Computed values

Bi4Ni2Mg in No. 63; r2SCAN+rVV10; worst-axis resistivity scaling figure of merit ρ0 × λ: 35.2 ×10⁻¹⁶ Ω m²
In3Nb2Ti4 in No. 12; r2SCAN meta-GGA; worst-axis resistivity scaling figure of merit ρ0 × λ: 45.3 ×10⁻¹⁶ Ω m²
In4NiYb in No. 63; r2SCAN meta-GGA; worst-axis resistivity scaling figure of merit ρ0 × λ: 24.8 ×10⁻¹⁶ Ω m²
AuNi2La in No. 51; r2SCAN meta-GGA; worst-axis resistivity scaling figure of merit ρ0 × λ: 20.6 ×10⁻¹⁶ Ω m²
NiCoLa2 in No. 11; r2SCAN meta-GGA; worst-axis resistivity scaling figure of merit ρ0 × λ: 86.6 ×10⁻¹⁶ Ω m²
BaSrPtAu in P3m1; r2SCAN meta-GGA; worst-axis resistivity scaling figure of merit ρ0 × λ: 40.9 ×10⁻¹⁶ Ω m²
Cd2Ag3Sr in No. 191; r2SCAN meta-GGA; worst-axis resistivity scaling figure of merit ρ0 × λ: 17.6 ×10⁻¹⁶ Ω m²
YbFe2O4 in C2/m; r2SCAN+U; worst-axis resistivity scaling figure of merit ρ0 × λ: 631 ×10⁻¹⁶ Ω m²